[HSE06 + SOC] CdGa4SSb4 (No. 160), n-type carriers: S at carrier concentration 1e+18 cm⁻³ and T = 300 K = -175 μV/K, S at carrier concentration 1e+19 cm⁻³ and T = 300 K = -61 μV/K, S at carrier concentration 1e+20 cm⁻³ and T = 300 K = -46 μV/K
[HSE06 + SOC] CdF6Sn (No. 148), n-type carriers: S at carrier concentration 1e+18 cm⁻³ and T = 300 K = -410 μV/K, S at carrier concentration 1e+19 cm⁻³ and T = 300 K = -219 μV/K, S at carrier concentration 1e+20 cm⁻³ and T = 300 K = -72 μV/K
[HSE06 + SOC] C2H2N8O3Pb (No. 15), n-type carriers: S at carrier concentration 1e+18 cm⁻³ and T = 300 K = -643 μV/K, S at carrier concentration 1e+19 cm⁻³ and T = 300 K = -446 μV/K, S at carrier concentration 1e+20 cm⁻³ and T = 300 K = -251 μV/K, S at carrier concentration 1e+21 cm⁻³ and T = 300 K = -81 μV/K
[HSE06 + SOC] Ag2SnTe2Se (Cmc21), electrons: S at carrier concentration 1e+18 cm⁻³ and T = 300 K = -184 μV/K, S at carrier concentration 1e+19 cm⁻³ and T = 300 K = -61 μV/K, S at carrier concentration 1e+20 cm⁻³ and T = 300 K = -41 μV/K
[HSE06 + SOC] beta-berlinite (AlO4P), p-type transport: S at carrier concentration 1e+18 cm⁻³ and T = 300 K = 795 μV/K, S at carrier concentration 1e+19 cm⁻³ and T = 300 K = 596 μV/K, S at carrier concentration 1e+20 cm⁻³ and T = 300 K = 399 μV/K, S at carrier concentration 1e+21 cm⁻³ and T = 300 K = 205 μV/K
[HSE06 + SOC] Na2Ca(SO4)2 (C2/c), holes (remark: The holes are so heavy that they may hop rather than move in bands, which the calculation assumes): S at carrier concentration 1e+18 cm⁻³ and T = 300 K = 756 μV/K, S at carrier concentration 1e+19 cm⁻³ and T = 300 K = 558 μV/K, S at carrier concentration 1e+20 cm⁻³ and T = 300 K = 360 μV/K, S at carrier concentration 1e+21 cm⁻³ and T = 300 K = 163 μV/K
[HSE06 + SOC] baylissite (K2Mg(CO3)2·4H2O), n-type carriers: S at carrier concentration 1e+18 cm⁻³ and T = 300 K = -426 μV/K, S at carrier concentration 1e+19 cm⁻³ and T = 300 K = -234 μV/K, S at carrier concentration 1e+20 cm⁻³ and T = 300 K = -80 μV/K
[HSE06 + SOC] 1T-HfTe2 (No. 164), p-type transport: S at carrier concentration 1e+18 cm⁻³ and T = 300 K = -22 μV/K, S at carrier concentration 1e+19 cm⁻³ and T = 300 K = -22 μV/K, S at carrier concentration 1e+20 cm⁻³ and T = 300 K = -16 μV/K, S at carrier concentration 1e+21 cm⁻³ and T = 300 K = 13 μV/K
[HSE06 + SOC] As2Ni4Sb2Zr3 (No. 121), n-type carriers: S at carrier concentration 1e+18 cm⁻³ and T = 300 K = -406 μV/K, S at carrier concentration 1e+19 cm⁻³ and T = 300 K = -220 μV/K, S at carrier concentration 1e+20 cm⁻³ and T = 300 K = -118 μV/K, S at carrier concentration 1e+21 cm⁻³ and T = 300 K = -49 μV/K
[HSE06 + SOC] X2-Lu2O5Si (No. 15), p-type transport: S at carrier concentration 1e+18 cm⁻³ and T = 300 K = 734 μV/K, S at carrier concentration 1e+19 cm⁻³ and T = 300 K = 535 μV/K, S at carrier concentration 1e+20 cm⁻³ and T = 300 K = 336 μV/K, S at carrier concentration 1e+21 cm⁻³ and T = 300 K = 132 μV/K
[r2SCAN + SOC] MgN6Si2Sr4 (No. 70), p-type transport: S at carrier concentration 1e+18 cm⁻³ and T = 300 K = 681 μV/K, S at carrier concentration 1e+19 cm⁻³ and T = 300 K = 483 μV/K, S at carrier concentration 1e+20 cm⁻³ and T = 300 K = 284 μV/K, S at carrier concentration 1e+21 cm⁻³ and T = 300 K = 88 μV/K
[r2SCAN + SOC] CdHgO2 (No. 12), n-type carriers (remark: The undoped crystal's own electrons and holes change the coefficient by 10 μV/K or more up to 10¹⁸ per cm³ at 900 K, and the second set's often at heavier doping and lower temperature too. Those values hang on the gap, and on giving electrons and holes the same relaxation time. r2SCAN usually makes a gap too narrow. HSE06 gives these bands a gap of 1.97 eV): S at carrier concentration 1e+18 cm⁻³ and T = 300 K = -377 μV/K, S at carrier concentration 1e+19 cm⁻³ and T = 300 K = -189 μV/K, S at carrier concentration 1e+20 cm⁻³ and T = 300 K = -56 μV/K